Simulation summary

MACE-MPA-0 (a learned potential that was trained on PBE), at its own relaxed structure and not DFT's run on WAl4 (space group Cm, No. 8) finished: unit cell volume = 475.8 Å³, number of atoms in the cell = 30